Computed values

1. Cu4AuHf (F-43m): hybrid DFT (HSE06) DOS within ~0.2 eV of EF 0.387 states/eV per atom